Computed values

Compound & Symmetry & System & Method & Remark & Result \\
\hline
La3B2N5 & P2_1/c & neutral vacant La site, 4e site (0.01, 0.11, 0.12), under La-rich conditions & r²SCAN & - & unrelaxed formation energy 9.94 eV; change of net moment 1 μB \\
tetragonal Ga2AsP(100) [zincblende (110)] on a cubic ZnS(110) substrate & - & - & r2SCAN+rVV10 with HSE06 band edges & not checked against measurements & valence offset (film less substrate) 1.46 eV; conduction offset (film less substrate) -0.18 eV \\
Ni3Rh4Ir2 & C2/m & - & r²SCAN & - & elastic constant (C11) 451 GPa; elastic constant (C12) 202 GPa; elastic constant (C13) 137 GPa; elastic constant (C22) 400 GPa; elastic constant (C23) 207 GPa; elastic constant (C33) 415 GPa \\
BaCdF4 & Cmc2_1 & - & HSE06 & - & computed least direct gap 6.33 eV \\
Pd5Si & Cmcm & neutral vacant Si site, 36-atom supercell & r²SCAN & - & mean outward shift of the defect site's first shell of neighbours 0.001 Å; largest shift of a host atom 0.197 Å \\
NdOCl & P4/nmm & (001) surface & r²SCAN & - & surface energy 0.3 J/m2 \\
m-ZrO2 & - & Mg-H pair (Mg_Zr–H_i) & HSE06 & the host may rearrange around Mg_Zr–H_i(+1) & net spin moment (charge +1) 0 μB \\
α-lithium amidoborane (LiBNH5) & - & hole transport & r2SCAN+SOC & - & Seebeck coefficient at 900 K (doping 1e+18 per cm³) 821 μV/K; Seebeck coefficient at 900 K (doping 1e+19 per cm³) 622 μV/K; Seebeck coefficient at 900 K (doping 1e+20 per cm³) 424 μV/K; Seebeck coefficient at 900 K (doping 1e+21 per cm³) 228 μV/K \\
K2PrBr5 & Pnma & - & r2SCAN+rVV10 & - & electron density of states mass 3.8 m_e; effective density of conduction states at 300 K 1.9e+20 per cm³; distance to the next conduction band 0.00 eV; hole mass 5.3 m_e; hole density of states mass 8.4 m_e; effective density of valence states at 300 K 6.1e+20 per cm³ \\
BaCa2LaIr & P4/mmm & on the lattice of BaCa2LaNi & r2SCAN+rVV10 & - & density of states within about 0.2 eV of the Fermi level 0.779 states/eV per atom \\
Mg2ZrRh3 & P4/mmm & - & r²SCAN & - & mean Bader basin volume (Mg) 5.3 Å³; mean Bader basin volume (Zr) 12.5 Å³; mean Bader basin volume (Rh) 23.9 Å³ \\
Ta2PdS6 & C2/m & Pd vacancy, in the growth that favours it most & r2SCAN+rVV10 with HSE06 band edges & further charges may be stable & formation energy with Fermi level in mid gap 1.31 eV \\
PbCrF6 & R-3m & - & r²SCAN & doubtful: the run may have ended in a false, metastable or unconverged electronic or spin state & lowest optical phonon at the zone centre (negative if imaginary) -697.6 cm⁻¹ \\
CoNi2Ga4 & I4/mmm & - & r²SCAN & - & elastic constant (C11) 208 GPa; elastic constant (C12) 110 GPa; elastic constant (C13) 132 GPa; elastic constant (C33) 189 GPa; elastic constant (C44) 99.0 GPa; elastic constant (C66) 89.2 GPa \\
PdTeI2 & P-1 & electron carriers & r2SCAN+SOC & The undoped crystal's own electrons and holes change the coefficient by 10 μV/K or more up to 10¹⁸ per cm³ at 300 K, up to 10¹⁹ at 600 K and up to 10²⁰ at 900 K, and the second set's often at heavier doping and lower temperature too. Those values hang on the gap, and on giving electrons and holes the same relaxation time. r2SCAN usually makes a gap too narrow. HSE06 gives these bands a gap of 0.49 eV & highest power factor over relaxation time (with a coefficient of at least 100 microvolt per K, 300 K) 5.2 ×10¹⁰ W/(m K² s); highest power factor over relaxation time (with a coefficient of at least 100 microvolt per K, 600 K) 27 ×10¹⁰ W/(m K² s) \\
Ta5Ir4Au & P4/mmm & - & r²SCAN & - & colour CIELAB (L*) 75; colour CIELAB (a*) -4; colour CIELAB (b*) -5; colour CIELAB (C*) 6 \\